Calculated properties

Formula; Symmetry; lab value; Functional; Remark; Result
Y6CuSe3S2; C2/m; -; r2SCAN meta-GGA; -; "lattice constant a 6.950 Å; lattice constant b 12.02 Å; lattice constant c 7.011 Å; density 5.396 g/cm³; mean distance to the nearest neighbour 2.788 Å; β of the conventional cell 109.3 °"
RuMgO₄Cl; C2/m, monoclinic; -; r2SCAN meta-GGA; doubtful: two programs disagree under PBEsol; "lattice constant a 8.771 Å; β of the conventional cell 116.9 °"
Sr2AuZn; P21/m; -; r2SCAN meta-GGA; -; "lattice constant a 6.295 Å; lattice constant b 4.522 Å; lattice constant c 9.016 Å; density 5.982 g/cm³; mean distance to the nearest neighbour 2.988 Å; β of the conventional cell 108.8 °"
Ti₂Yb₂O₇; Fd3̄m, cubic; a = 10.03 Å (pyrochlore); RPBE; -; lattice constant a 10.214 Å